We ran MACE-MPA-0 (machine-learned potential) on Ti₃Mo₂Cu (P-3m1, #164) and found that its cell volume V is 91.77 Å³, its number of formula units Z is 1 and its volume per atom is 15.30 Å³.
We ran HSE12s on Au₂AgZn (P4/mmm, #123) and found that its unit cell volume (Z = 1) is 67.19 Å³.
When Mg2PdIn (P63/mmc) is calculated with r²SCAN, the unit cell volume is 158.5 Å³ and the number of atoms in the cell is 8.
When Rb₄AgBr₅ (I4, #79) is calculated with r2SCAN+rVV10, the conventional cell volume is 729.4 Å³ and the number of atoms in the cell is 20.
We ran r²SCAN on LiNiZnGa (F-43m, #216) and found that its unit cell volume (Z = 4) is 196.6 Å³.
We ran r²SCAN on Pd₅ZnI (P4/mmm, #123) and found that its unit cell volume (Z = 1) is 123.3 Å³.
We ran GGA-PBEsol on VMoN2 (P-3m1) and found that its cell volume V (Z = 1) is 36.37 Å³.
We ran r²SCAN on YSF (P6₃/mmc, #194) and found that its unit cell volume is 237.2 Å³ and its number of formula units Z is 4.